DFT results

formula, space group, functional, remark, result
MnWN2, P63/mmc, DFT (PBEsol), doubtful, spin polarization around the Fermi energy -4.77 %
HfFePd6, #123, r2SCAN meta-GGA, not the ground state, spin polarization around the Fermi energy -25.11 %; maximum site-projected spin moment 3.660 μ_B